Ba4SbPO in No. 107 | r2SCAN+rVV10 | E_form -1.77 eV/atom
ordered ZnSn0.5Si0.5P2 in No. 82 | HSE | E_form -0.32 eV/atom
KO4Cl in No. 121 | GGA-PBEsol | E_form -0.76 eV/atom; vs lab value: KO4Cl (orthorhombic, Pnma): formation enthalpy = -433.5 kJ/mol (298 K)
Ca2Pt7Si12 in No. 147 | r²SCAN | E_form -0.56 eV/atom
Na2Ga2GeS6 in No. 43 | r2SCAN0 | E_form -1.02 eV/atom
LaCu4Ag in No. 216 | r²SCAN | E_form -0.15 eV/atom
AgCuCdSiTe4 in No. 82 | r2SCAN+rVV10 | E_form -0.19 eV/atom
K5HfO3N in No. 61 | r²SCAN | E_form -1.57 eV/atom
Sr2Ni3RhGe4 in P-4m2 | r²SCAN | E_form -0.55 eV/atom
C4H11BBrF4N in No. 11 | r2SCAN+rVV10 | E_form -0.87 eV/atom
C13Sb2H2Br6 in No. 2 | r2SCAN+rVV10 | E_form -0.22 eV/atom
Cr6NiIr5 in No. 71 | r²SCAN | E_form -0.20 eV/atom